Calculated properties

Compound & Space group & Functional & Result \\
\hline
Sr$_{5}$Ti$_{5}$O$_{13}$ & P$\bar{1}$, triclinic & PBEsol+U & highest polar longitudinal frequency 745 cm-1 \\
CrP$_{2}$F & Cmcm, orthorhombic & r²SCAN & mean Bader basin volume (Cr) 12.6 Å³; mean Bader basin volume (P) 18.9 Å³; mean Bader basin volume (F) 12.7 Å³ \\